Computed values

- C20H13ClO3 in P-1: r2SCAN+rVV10 electrons per atom (filled shells, Cl 3p) 5.0, band centre from the valence band top (filled shells, Cl 3p) -2.71 eV
- NiHfON in P21/m: r2SCAN electrons per atom (filled shells, N 2p) 4.2, band centre from the Fermi level (filled shells, N 2p) -4.14 eV
- Ga2AlTe3 in C2/m: r2SCAN+rVV10 electrons per atom (filled shells, Ga 4s) 1.2, band centre from the valence band top (filled shells, Ga 4s) -6.35 eV, electrons per atom (filled shells, Ga 4p) 1.9, electrons per atom (filled shells, Al 3p) 1.9, electrons per atom (filled shells, Te 5s) 1.7, band centre from the valence band top (filled shells, Te 5s) -11.09 eV
- C8H15ClN4O3 in P-1: r2SCAN+rVV10 electrons per atom (filled shells, C 2p) 2.6, band centre from the valence band top (filled shells, C 2p) -5.39 eV, electrons per atom (filled shells, H 1s) 0.5, band centre from the valence band top (filled shells, H 1s) -6.60 eV, electrons per atom (filled shells, O 2p) 4.9, band centre from the valence band top (filled shells, O 2p) -3.95 eV